DFT results

HgB4O7 in Pmn21 | r2SCAN meta-GGA | phonon frequency ω of the mode with the highest Raman intensity: 57 cm⁻¹ | % of total integrated Raman intensity in the dominant peak: 13 | Raman scattering efficiency of the most intense mode: 130 ×10⁻⁹ per cm per sr | differential Raman cross section per unit volume summed over all lines: 990 ×10⁻⁹ per cm per sr | average electronic contribution to the dielectric constant: 3.98
LaNi6Ge4 in P-6m2 | r2SCAN meta-GGA | ε′(633 nm): -0.79 | absorptive part ε2 of the complex permittivity for 633 nm light: 18
SrSc2MgAu4 in R-3m | r2SCAN meta-GGA | σ_abs/V for a small spherical nanoparticle in water at λ = 400–700 nm: 32 μm²/μm³ | σ_abs/V for a small spherical nanoparticle in water at λ = 700–1350 nm: 3.9 μm²/μm³
SnSeS in Pmn21 | r²SCAN+rVV10 | shear modulus: 21.0 GPa | elastic modulus: 52.0 GPa | Poisson's coefficient ν: 0.24 | theoretical density: 5.12 g cm⁻³ | modulus of hydrostatic compression: 23.8 GPa | universal anisotropic index: 4.6
ferroelectric orthorhombic zirconium oxide, Ti interstitial | r²SCAN with HSE06 band edges (remark: further charges may be stable) | ε(+1/0) − Ev: 4.12 eV | donor ionization energy (+1/0): 1.37 eV
Zr5Fe4Au in P4/mmm | r2SCAN meta-GGA | dNN(Zr–Fe): 2.75 Å | dNN(Zr–Au): 2.98 Å
LaMgAg2 in R-3m | r2SCAN meta-GGA | La 5d projected DOS at the Fermi level (states/eV per La atom): 1.87 | La 4f projected DOS at the Fermi level (states/eV per La atom): 0.13 | Ag 4d projected DOS at the Fermi level (states/eV per Ag atom): 0.060
ZnAu2(SO4)4 in Fdd2 | r2SCAN meta-GGA | energy above the convex hull: 0.0 meV atom⁻¹ | cohesive energy of the solid: 3.97 eV/atom | theoretical density: 4.45 g cm⁻³ | formation energy with SOC: -1.128 eV/atom
BiSI (bismuth sulfide iodide) in C2/m | HSE06+D3(BJ) | lowest zone-center optical phonon frequency (negative if imaginary): 41.36 cm⁻¹
CaHgO2 in Cmcm, (110) face | r2SCAN meta-GGA | work function Φ: 3.05 eV
ScIn2AuO6 in P-1 | r²SCAN+D3(BJ) (remark: doubtful: it includes the strain energy of another functional's geometry) | E_f: -1.92 eV/atom
Mn2RhAuN in P4/mmm | r2SCAN meta-GGA | bare intraband plasma frequency ħω_p: 3.43 eV | lowest principal unscreened plasma frequency: 2.88 eV | lowest bulk plasmon energy: 11.38 eV | solar absorptance of an opaque sample: 47 % | visible light transmittance of a 10 nm film: 22 % | energy width ΔE of the hyperbolic window: 0.00 eV
Ag2CdSiTeS3 in Cm | r2SCAN meta-GGA | shear modulus: 16.2 GPa | elastic modulus: 44.1 GPa | Poisson's coefficient ν: 0.36 | theoretical density: 4.98 g cm⁻³ | modulus of hydrostatic compression: 52.1 GPa | universal anisotropic index: 0.69
Fe2Co3Ge in P-3m1, at 600 K | r2SCAN meta-GGA | cubic anharmonic force as a percentage of the harmonic force at classical thermal displacements: 19 | percent of heat-carrying phonon scattering due to four-phonon processes: 25 | coherences' conductivity κC as a percentage of total lattice thermal conductivity: 3
K2NaAlP2 in Ibam | HSE06 hybrid DFT | calculated min. direct gap: 2.76 eV
SrMg9Ga3 in C2/m, (010) face, a half-occupied layer of SrMgGa termination above 2 Mg | r2SCAN meta-GGA | work function Φ: 3.15 eV
wurtz-stannite Li2CdSnS4, Al replacing Sn | r²SCAN with HSE06 band edges | photoluminescence linewidth at 300 K for recombination of a conduction-band electron with the defect in charge state 0: 0.57 eV
InZr4SnN4 in Cm | DFT (PBEsol) | volume: 15.7 Å³ per atom
TiCuAu in I4mm | r2SCAN meta-GGA | position of the reflectivity dip: 410 nm | reflectance at the dip minimum: 40 %
PbBeF4 in Pnma | r²SCAN+rVV10 | dNN(Be–F): 1.53 Å | dNN(Pb–F): 2.32 Å
CsPd2Sb2 in I4/mmm | r²SCAN+rVV10 | calculated electronic band gap: 0.00 eV
SrAgF4 in I41/a | HSE06 hybrid DFT | calculated electronic band gap: 3.00 eV
HfPtAu in P4/nmm, (001) surface | r2SCAN meta-GGA | work function Φ: 4.94 eV
amorphous Mg48Si36Sr16 oxynitride with 20% N | r2SCAN meta-GGA (remark: a learned potential made the glass) | per-atom formation energy: -2.584 eV/atom
SrCaOBrCl in C2/m | r2SCAN meta-GGA | theoretical density: 3.52 g cm⁻³ | E_hull (compound itself excluded from the hull): 101 meV atom⁻¹ | cohesive energy of the solid: 4.65 eV/atom
Zn7S4Te3 in R3m | r2SCAN meta-GGA | average electron effective mass: 0.16 m_e
tetradymite-type Bi2TeSe2, at T = 300 K | r²SCAN+rVV10 | cubic anharmonic force as a percentage of the harmonic force at classical thermal displacements: 21 | percent of heat-carrying phonon scattering due to four-phonon processes: 8 | coherences' conductivity κC as a percentage of total lattice thermal conductivity: 7
Zr3NiRhCuAl3 in P-6 | r2SCAN meta-GGA | magnitude of the Cu quadrupole coupling constant: 9.52 MHz | position of the highest-frequency peak in the copper NQR spectrum: 4.76 MHz | Vzz at the Al nucleus: -0.81 ×10²¹ V/m² | EFG asymmetry parameter η at the Al site: 0.80 | magnitude of the Al quadrupole coupling constant: 2.88 MHz | position of the highest-frequency peak in the aluminum NQR spectrum: 0.787 MHz
La3Au3Al in C2/m | r2SCAN meta-GGA | volume: 26.1 Å³ per atom
Ta5W4Al in P4/mmm | r2SCAN meta-GGA | elastic modulus c11: 351 GPa | elastic modulus c12: 185 GPa | elastic modulus c13: 163 GPa | elastic modulus c33: 371 GPa | elastic modulus c44: 75.6 GPa | elastic modulus c66: 84.4 GPa
Fe3Al8 in C2/c | r2SCAN meta-GGA | bulk modulus B: 114 GPa
Mo2Se3S in P3m1, hole transport | HSE06 + spin-orbit coupling | (S²σ/τ)_max at T = 300 K: 4.1 ×10¹⁰ W/(m K² s) | (S²σ/τ)_max at T = 600 K: 13 ×10¹⁰ W/(m K² s) | (S²σ/τ)_max at T = 900 K: 28 ×10¹⁰ W/(m K² s)